Simulation summary

At the r2SCAN level, PZT 80/20 in Cm shows a me* (DOS) of 2.2 m_0, a NC (300 K) of 8.4e+19 per cm³, an energy separation between the two lowest conduction bands of 0.24 eV, an effective mass (holes) of 1.0 m_0, a DOS effective mass m*_DOS (holes) of 1.3 m_0 and a valence band effective density of states Nv at room temperature of 3.6e+19 per cm³.
At the r2SCAN level, Ta2RhPd6 in C2/m shows a DOS at EF with SOC of 0.50 per eV per atom.
According to G0W0 with spin-orbit coupling, Rb2W3Mo3Te3Se3 in P-6 has a calculated energy band gap of 0.5 eV.
According to r²SCAN+rVV10, Cs4ReO5 in I4 has a valence band effective density of states Nv at room temperature of 2.3e+20 per cm³, a valence-band separation Ev1 − Ev2 within the VBM spin channel of 2.56 eV and an absolute VBM↑–VBM↓ separation of 2.34 eV.
At the r2SCAN level, TiMnSi in P-62m shows a log-log slope of magnetic moment versus volume of 1.45 and a bulk modulus under hydrostatic loading of 124 GPa.
At the r2SCAN level, K3BiHg2O6 in C2/m shows a number of 3p electrons per potassium atom in filled states of 5.9, a K 3p-band center vs. VBM (occupied states) of -12.44 eV, a number of 6s electrons per bismuth atom in filled states of 1.1, a Bi 6s-band center vs. VBM (occupied states) of -8.69 eV, a number of 6p electrons per bismuth atom in filled states of 1.1 and a Bi 6p-band center vs. VBM (occupied states) of -3.59 eV.
At the MACE-MPA-0 (machine-learned potential) level, Ti4Ni2Si3Ge in Amm2 (remark: without LO-TO splitting) shows a highest-frequency Γ mode without LO–TO splitting of 384 1/cm.
At the r2SCAN level, Nb6RuPt in Pm-3 shows an unscreened plasma energy of the conduction electrons of 3.79 eV, a lowest plasmon excitation energy of 22.00 eV, a −Re(ε)/Im(ε) at a wavelength of 633 nm of 0.23, a total solar absorptance of an opaque surface of 32 %, a T_vis of a 10 nm film of 11 % and a mean imaginary dielectric constant ε₂ due to interband transitions at wavelengths of 800 to 2500 nm of 69.
According to r²SCAN with spin–orbit coupling, Ag2HgGeO4 in Fmm2 (remark: The undoped crystal's own electrons and holes change the coefficient by 10 μV/K or more up to 10²¹ per cm³ at 300 K, up to 10²¹ at 600 K and up to 10²¹ at 900 K, and the second set's often at heavier doping and lower temperature too. Those values, of which some even have their sign reversed, hang on the overlap, and on giving electrons and holes the same relaxation time. r2SCAN can close a real gap. HSE06 gives these bands a gap of 0.81 eV) has a ratio of c-axis electrical conductivity to relaxation time at room temperature without doping of 3.1 ×10¹⁸ per Ω m s, a ratio of c-axis electrical conductivity to relaxation time at 600 K without doping of 5.9 ×10¹⁸ per Ω m s and a ratio of c-axis electrical conductivity to relaxation time at 900 K without doping of 9.4 ×10¹⁸ per Ω m s.
According to r2SCAN, the (010) MgCoSi2 surface in Cmcm (spin polarization neglected) has a surface energy of 1.3 J/m^2.
According to PBEsol, BaNiPb3 in I4mm has an E_form of -0.3 eV/atom.
At the r2SCAN level, Ca3PdAu3 in C2/m shows an average QTAIM charge of Ca of 1.41 e, an average QTAIM charge of Pd of -0.77 e and an average QTAIM charge of Au of -1.16 e.
At the r²SCAN+rVV10 level, Y3Se2 in P-3m1 shows an interband imaginary permittivity ε″ at 0.5 eV of 50, an interband imaginary permittivity ε″ at 0.75 eV of 38, an interband imaginary permittivity ε″ at 1 eV of 25, an interband imaginary permittivity ε″ at 1.25 eV of 19, an interband imaginary permittivity ε″ at 1.5 eV of 17 and an interband imaginary permittivity ε″ at 2 eV of 11.
According to r²SCAN+rVV10, Ga4Sb3As in I-42m has a highest lattice vibrational frequency of 256 1/cm, a highest LO phonon frequency at Γ of 256 1/cm, an average phonon wavenumber of 155 1/cm, an equivalent Debye temperature for the first phonon frequency moment of 298 K, a widest gap in the phonon density of states of 9 1/cm and an E_ZPE of 28.9 meV per atom.
At the PET-MAD-S 1.6 (machine-learned potential) level, cristobalite-type PNO in I212121 (under biaxial strain of +2% in the (010) plane) shows a V/N of 13 Å^3/atom.
According to r²SCAN+rVV10, C22H16N2O2 in P-1 has an average QTAIM charge of C of 0.16 e, an average QTAIM charge of H of 0.10 e, an average QTAIM charge of O of -1.23 e and an average QTAIM charge of N of -1.36 e.
According to r2SCAN, Co3Ir in P63/mmc (remark: metallic, and in good metals electrons carry most of the heat) has a Pugh's ratio B/G of 2.84, a longitudinal wave velocity of 5.28 km/s, a transverse wave speed cT of 2.59 km/s, a vm of 2.90 km/s, a TD of 380 K and a glass limit of κ_lat of 1.1 W/mK.
At the r²SCAN+rVV10 level, Pd2SnO6 in C2/m (calculated at 600 K) shows a median vg (heat carriers, highest-κ direction) of 3.7 km/s and a median τph (heat carriers, highest-κ direction) of 6.1 ps.
According to r2SCAN, MnPd7 in Fm-3m (remark: not the ground state) has a lowest zone-centre optic mode frequency (negative when imaginary) of 90.76 1/cm.
According to r2SCAN, Zr2CoRu in Fm-3m has an interband imaginary permittivity ε″ at 3 eV of 20 and an interband imaginary permittivity ε″ at 5 eV of 13.
According to r2SCAN, NaSrNi2Ti8N12 in C2/m has a calculated density of 4.95 g cm⁻³, a formation energy ΔEcp relative to the most competing phases of 91 meV per atom, a cohesive energy of 5.85 eV/atom and a density of states at the Fermi level of 0.16 per eV per atom.
At the r2SCAN level, Sr3FeN3 in Cmcm (calculated at 300 K) shows a cubic anharmonic force as a percentage of the harmonic force at classical thermal displacements of 19, a percentage share of four-phonon interactions in the scattering of heat-conducting phonons of 6 and a tunnelling contribution as a percentage of thermal conductivity of 6.
At the r2SCAN level, the (100) Cu3Au-type TaIr3 surface (TaIr termination above 2 Ir) shows a workfunction of 5.1 eV.
At the r2SCAN level, LaY2CuO6 in Pm shows a V/N of 13 Å^3/atom.